r²SCAN gives GaV5TiSb (Pmm2, #25) a largest atomic moment of 1.27 μB, a magnetisation of 0.00 T, a size of the spin polarisation at Fermi level of 0.00 % and a lead of parallel spins over the best other order of -17 meV per magnetic atom.
r²SCAN gives SrMgPd2In4 (Amm2) a mean Bader charge (Sr) of 1.33 e, a mean Bader charge (Mg) of 1.48 e, a mean Bader charge (Pd) of -1.24 e and a mean Bader charge (In) of -0.08 e.
r²SCAN gives ZnY2Si2 (C2/m, #12) a formation energy of -0.7 eV/atom.
r²SCAN gives In6TiSc5 (Immm, #71) an electrons per atom (filled shells, Sc 3d) of 1.9, a band centre from the Fermi level (filled shells, Sc 3d) of -1.49 eV, an electrons per atom (filled shells, Ti 3d) of 2.9, a band centre from the Fermi level (filled shells, Ti 3d) of -1.33 eV, an electrons per atom (filled shells, In 5s) of 1.1 and a band centre from the Fermi level (filled shells, In 5s) of -5.98 eV.
r²SCAN+rVV10 with HSE06 band edges gives Ge replacing As (Ge_As) in As2SO6 (P2_12_12, #18) (in the growth environment that most promotes this defect) a formation energy with Fermi level at valence band top (charge +1) of 0.27 eV, a formation energy with Fermi level at valence band top (charge 0) of 2.06 eV and a formation energy with Fermi level at valence band top (charge -1) of 3.86 eV.
r²SCAN+rVV10 gives RbTlCaI4 (I4mm) a computed band gap of 3.6 eV.
r²SCAN gives TiMgF6 (R-3, #148) (at T = 600 K) a lattice thermal conductivity (a) of 2.1 W/(m K), a lattice thermal conductivity (b) of 2.1 W/(m K) and a lattice thermal conductivity (c) of 2.6 W/(m K).
r²SCAN+rVV10 gives NbTeI3 (P2/c, #13) a bulk over shear modulus of 2.68, a longitudinal sound speed of 2.10 km/s, a transverse sound speed of 1.05 km/s, a mean sound speed of 1.18 km/s, a Debye temperature of 106 K and a minimum lattice thermal conductivity of 0.22 W/(m K).
the Bethe-Salpeter equation (on r²SCAN's bands) predicts that W2HgSmO8 (P2_1/c, #14) has a binding energy of the lowest singlet exciton by the Bethe-Salpeter equation of 0.879 eV, a height of the first bright exciton above the lowest singlet of 2 meV, a separation of the lowest singlet from the first that isn't dark of 0.000 meV, a total oscillator strength of the first bright exciton of 1.27 per nm³, a best-polarised oscillator strength of the first bright exciton of 3.8 per nm³ and a height of the lowest singlet exciton above the lowest triplet of 685.9 meV.
HSE06 gives Fe8Co4SiGe3 (P-43m) a computed band gap of 0.0 eV.
MACE-MPA-0 (machine-learned potential) gives AlAgSe2 (P4_2/m, #84) (remark: without LO-TO splitting) a highest zone-center phonon frequency of 398 cm-1.
r²SCAN predicts that RhScLa2O6 (P2_1/c, #14) has an electronic permittivity of 5.56, an ionic permittivity of 17.4, a refractive index of 2.36, a birefringence of 0.023, a reflectance below the gap of 0.163 and an electronic polarisability of 18.5 Å³ per formula unit.
r²SCAN gives Cu2CdO4 (I41/amd) an energy above hull of 76 meV/atom, a cohesive energy of 3.68 eV/atom and a density of 5.88 g/cm³.
r²SCAN+rVV10 gives InZnGdTe3 (Cmcm, #63) a largest spin moment within a sphere of 7.03 μB and a best other order less best altermagnet of -0.3 meV per magnetic atom.
HSE06 predicts that GdLi3Sb2 (P-3m1, #164) has a computed least direct gap of 0.57 eV.
r²SCAN predicts that ordered Ga0.5Al0.5 (C2/m, #12) has an electrons per atom (filled shells, Ga 4s) of 1.2, a band centre from the Fermi level (filled shells, Ga 4s) of -5.60 eV, an electrons per atom (filled shells, Ga 4p) of 2.0, a band centre from the Fermi level (filled shells, Ga 4p) of -4.60 eV, an electrons per atom (filled shells, Al 3p) of 1.9 and a band centre from the Fermi level (filled shells, Al 3p) of -4.83 eV.